We ran r²SCAN+rVV10 with HSE06 band edges on Ag on the In site in AgIn5Se8 (P-42m) (Wyckoff site 1b, x = 0.5, y = 0.5, z = 0.5, growth conditions minimizing the defect formation energy) (remark: further charges may be stable) and found that its E_form at the VBM (q = -2) is 1.90 eV.
We ran r2SCAN on Mn5B6 (Cmmm) and found that its volume is 8.2 Å³ per atom.
When Co4PdS8 (C2/m) is calculated with r2SCAN, the volume is 15.9 Å³ per atom.
We ran HSE06 on CsAlS2 (C2/c) (+2.4% uniaxial deformation along [010]) and found that its theoretical band gap is 4.36 eV.
We ran r2SCAN on Fe7Ni5P4 (P1) and found that its avg. Bader vol. (Fe) is 10.3 Å^3, its avg. Bader vol. (Ni) is 10.5 Å^3 and its avg. Bader vol. (P) is 13.2 Å^3.
When Ca(OH)2 on In2Se3-oct is calculated with HSE06 with r²SCAN's spin-orbit shift (remark: unreliable, as it has next to no gap), the theoretical band gap E_g of In2Se3-oct is 1.50 eV and the theoretical band gap E_g of Ca(OH)2 is 5.13 eV.
We ran AM05 on MoPt (Pmma) (-1.6% biaxial strain in the (010) plane) and found that its electronic DOS in a window of about ±0.2 eV centered on the Fermi energy is 0.758 states/eV per atom, its average v_F is 3.558 10⁵ m/s, its elastic strain energy is 15.78 meV/atom and its half-trace of the in-plane stress tensor (compression negative) is -10.55 GPa.
We ran r2SCAN on Mn4Pd5Cu (Pmmm) (remark: metallic, and in good metals electrons carry most of the heat) and found that its bulk modulus divided by modulus of rigidity is 2.18, its longitudinal speed of sound is 5.03 km/s, its v_t is 2.68 km/s, its Debye-averaged speed of sound is 2.99 km/s, its Debye temperature is 366 K and its glass limit of κ_lat is 0.98 W/m·K.